DFT results

Calculations on the (11-20) facet of CaHSBr (P63mc, no. 186) (8.7 Å film) with HSE06 yield a calculated E_g (direct) of 5.174 eV. Calculations on ZrS2IBr (P-1, no. 2) with HSE06+D3 yield a calculated E_g (direct) of 2.351 eV.